Computed values

According to SevenNet-l3i5 (machine-learned potential), NdScAs (space group I4/mmm) has a unit-cell volume of 286.0 Å³ and a number of atoms in the cell of 12. According to HSE06 hybrid DFT, KYIn2I5Cl (space group P1) has a unit-cell volume (Z = 1) of 457.1 Å³. At the r2SCAN meta-GGA level, SmPd4Au5 (space group P4/m) shows a unit-cell volume of 173.9 Å³, a number of formula units Z of 1 and a volume per atom of 17.39 Å³. At the r2SCAN meta-GGA level, Ca2V3O8 (space group C2/m) shows a unit-cell volume of 311.6 Å³ and a number of formula units Z of 2.